Calculated properties

the Pd-Pt-Zn compound Pd₂PtZn₂ (#65) was studied in DFT (r2SCAN), where its electric field gradient V_zz at Pd equals 3.96 ×10²¹ V/m², its Pd NQCC (absolute value) equals 63.3 MHz, its position of the highest-frequency peak in the palladium NQR spectrum equals 18.8 MHz, its electric field gradient V_zz at Zn equals -1.17 ×10²¹ V/m² and its asymmetry parameter of the electric field gradient at Zn equals 0.29. the Ti-Ta-Zn compound Ti₂TaZn (#123) was studied in DFT (r2SCAN), where its electric field gradient V_zz at Ti equals 1.28 ×10²¹ V/m², its asymmetry parameter of the electric field gradient at Ti equals 0.00, its Ti NQCC (absolute value) equals 7.63 MHz, its position of the highest-frequency peak in the titanium NQR spectrum equals 1.64 MHz, its electric field gradient V_zz at Ta equals 15.5 ×10²¹ V/m² and its asymmetry parameter of the electric field gradient at Ta equals 0.00. the Sr-Mg-Pt compound Sr₃Mg₄Pt₄ (#71) was studied in DFT (r2SCAN), where its electric field gradient V_zz at Mg equals -0.33 ×10²¹ V/m², its asymmetry parameter of the electric field gradient at Mg equals 0.42, its Mg NQCC (absolute value) equals 1.58 MHz and its position of the highest-frequency peak in the magnesium NQR spectrum equals 0.460 MHz. Within DFT (r2SCAN), the La-Ru-Ag compound La₄Ru₂Ag₃ (#15) is found to have an electric field gradient V_zz at Ru of -10.6 ×10²¹ V/m², an asymmetry parameter of the electric field gradient at Ru of 0.52, a Ru NQCC (absolute value) of 118 MHz and a position of the highest-frequency peak in the ruthenium NQR spectrum of 33.7 MHz. Within r2SCAN+rVV10, sodium cerium scandium selenide (Na₃CeSc₃Se₈) (#166) is found to have an electric field gradient V_zz at Na of -0.169 ×10²¹ V/m², an asymmetry parameter of the electric field gradient at Na of 0.36, a Na NQCC (absolute value) of 0.425 MHz, a position of the highest-frequency peak in the sodium NQR spectrum of 0.217 MHz, an electric field gradient V_zz at Ce of 5.48 ×10²¹ V/m² and an asymmetry parameter of the electric field gradient at Ce of 0.00. Cs3Cd4F12 (Im-3m) was studied in DFT (r2SCAN), where its electric field gradient V_zz at F equals 13.1 ×10²¹ V/m² and its asymmetry parameter of the electric field gradient at F equals 0.05. Within DFT (r2SCAN), the Ca-In compound Ca₉In₄ (#87) is found to have an electric field gradient V_zz at In of -9.76 ×10²¹ V/m², an asymmetry parameter of the electric field gradient at In of 0.67, an In NQCC (absolute value) of 182 MHz and a position of the highest-frequency peak in the indium NQR spectrum of 29.2 MHz. Within DFT (r2SCAN), magnesium chromium germanide (MgCr₆Ge₆) (#38) is found to have an electric field gradient V_zz at Mg of -0.67 ×10²¹ V/m², an asymmetry parameter of the electric field gradient at Mg of 0.70, a Mg NQCC (absolute value) of 3.21 MHz and a position of the highest-frequency peak in the magnesium NQR spectrum of 0.891 MHz. AgBiO(SeO₄) (#15) was studied in DFT (r2SCAN), where its electric field gradient V_zz at Se equals 1.25 ×10²¹ V/m² and its asymmetry parameter of the electric field gradient at Se equals 0.26. Within DFT (r2SCAN), cobalt gallium arsenide (Co₅Ga₂As) (#55) is found to have an electric field gradient V_zz at Ga of 4.67 ×10²¹ V/m², an asymmetry parameter of the electric field gradient at Ga of 0.10, a Ga NQCC (absolute value) of 19.3 MHz, a position of the highest-frequency peak in the gallium NQR spectrum of 9.66 MHz, an electric field gradient V_zz at As of 10.4 ×10²¹ V/m² and an asymmetry parameter of the electric field gradient at As of 0.46. Within DFT (r2SCAN), the V-Zn-Al compound V₆ZnAl (#38) is found to have an electric field gradient V_zz at Zn of -1.09 ×10²¹ V/m², an asymmetry parameter of the electric field gradient at Zn of 0.52, a Zn NQCC (absolute value) of 3.22 MHz, a position of the highest-frequency peak in the zinc NQR spectrum of 0.921 MHz, an electric field gradient V_zz at Al of -0.34 ×10²¹ V/m² and an asymmetry parameter of the electric field gradient at Al of 0.10. Within DFT (r2SCAN), Mg8In2Ga (C2/m) is found to have an electric field gradient V_zz at In of 4.19 ×10²¹ V/m², an asymmetry parameter of the electric field gradient at In of 0.51, an In NQCC (absolute value) of 78.1 MHz, a position of the highest-frequency peak in the indium NQR spectrum of 12.7 MHz, an electric field gradient V_zz at Ga of 0.97 ×10²¹ V/m² and an asymmetry parameter of the electric field gradient at Ga of 0.68. BaMn₂O(PO₄)₂ (#5) was studied in r2SCAN+U, where its electric field gradient V_zz at Ba equals -11.0 ×10²¹ V/m², its asymmetry parameter of the electric field gradient at Ba equals 0.24, its Ba NQCC (absolute value) equals 62.7 MHz, its position of the highest-frequency peak in the barium NQR spectrum equals 31.6 MHz, its electric field gradient V_zz at Mn equals 3.06 ×10²¹ V/m² and its asymmetry parameter of the electric field gradient at Mn equals 0.21. Within DFT (r2SCAN), cesium magnesium manganese hydride (Cs₂MgMnH₆) (#164) is found to have an electric field gradient V_zz at Cs of 7.44 ×10²¹ V/m², an asymmetry parameter of the electric field gradient at Cs of 0.20, a Cs NQCC (absolute value) of 0.617 MHz, a position of the highest-frequency peak in the cesium NQR spectrum of 0.132 MHz, an electric field gradient V_zz at Mg of -4.27 ×10²¹ V/m² and an asymmetry parameter of the electric field gradient at Mg of 0.04. bismuth titanium oxide (Bi₂TiO₅) (#15) was studied in DFT (r2SCAN), where its electric field gradient V_zz at Ti equals -2.04 ×10²¹ V/m², its asymmetry parameter of the electric field gradient at Ti equals 0.48, its Ti NQCC (absolute value) equals 12.2 MHz and its position of the highest-frequency peak in the titanium NQR spectrum equals 2.55 MHz. Mn2Rh3Si (Cmmm) was studied in DFT (r2SCAN), where its electric field gradient V_zz at Si equals -0.56 ×10²¹ V/m² and its asymmetry parameter of the electric field gradient at Si equals 0.01. Within r2SCAN+rVV10, rubidium europium iodide (RbEu₂I₅) (#14) is found to have an electric field gradient V_zz at Rb of 1.74 ×10²¹ V/m², an asymmetry parameter of the electric field gradient at Rb of 0.77, a Rb NQCC (absolute value) of 5.61 MHz and a position of the highest-frequency peak in the rubidium NQR spectrum of 3.07 MHz. CoMnIO₆ (#163) was studied in r2SCAN+U, where its electric field gradient V_zz at Co equals -0.69 ×10²¹ V/m², its asymmetry parameter of the electric field gradient at Co equals 0.00, its Co NQCC (absolute value) equals 7.01 MHz, its position of the highest-frequency peak in the cobalt NQR spectrum equals 1.50 MHz, its electric field gradient V_zz at Mn equals -1.53 ×10²¹ V/m² and its asymmetry parameter of the electric field gradient at Mn equals 0.00. SrAgZn (Pnma) was studied in DFT (r2SCAN), where its electric field gradient V_zz at Sr equals 0.74 ×10²¹ V/m², its asymmetry parameter of the electric field gradient at Sr equals 0.25, its Sr NQCC (absolute value) equals 5.45 MHz, its position of the highest-frequency peak in the strontium NQR spectrum equals 0.904 MHz, its electric field gradient V_zz at Ag equals 4.25 ×10²¹ V/m² and its asymmetry parameter of the electric field gradient at Ag equals 0.03. Ca₃Al₂(SeO₃)₆ (#167) was studied in DFT (r2SCAN), where its electric field gradient V_zz at Ca equals 2.28 ×10²¹ V/m², its asymmetry parameter of the electric field gradient at Ca equals 0.73, its Ca NQCC (absolute value) equals 2.25 MHz, its position of the highest-frequency peak in the calcium NQR spectrum equals 0.455 MHz, its electric field gradient V_zz at Se equals -36.9 ×10²¹ V/m² and its asymmetry parameter of the electric field gradient at Se equals 0.14. barium cobalt tin oxide (BaCo₂Sn₄O₁₁) (#15) was studied in r2SCAN+U, where its electric field gradient V_zz at Ba equals -7.48 ×10²¹ V/m², its asymmetry parameter of the electric field gradient at Ba equals 0.01, its Ba NQCC (absolute value) equals 42.7 MHz and its position of the highest-frequency peak in the barium NQR spectrum equals 21.4 MHz. silver niobium selenide (AgNb₃Se₆) (#193) was studied in DFT (r2SCAN), where its electric field gradient V_zz at Ag equals -2.03 ×10²¹ V/m², its asymmetry parameter of the electric field gradient at Ag equals 0.07, its electric field gradient V_zz at Se equals -6.08 ×10²¹ V/m² and its asymmetry parameter of the electric field gradient at Se equals 0.95. yttrium magnesium selenide (Y₂MgSe) (#166) was studied in r2SCAN+rVV10, where its electric field gradient V_zz at Se equals 1.87 ×10²¹ V/m² and its asymmetry parameter of the electric field gradient at Se equals 0.00. Ba2PaPuO6 (P21/c) was studied in r2SCAN+U, where its electric field gradient V_zz at Ba equals -8.32 ×10²¹ V/m², its asymmetry parameter of the electric field gradient at Ba equals 0.19, its Ba NQCC (absolute value) equals 47.5 MHz and its position of the highest-frequency peak in the barium NQR spectrum equals 23.9 MHz.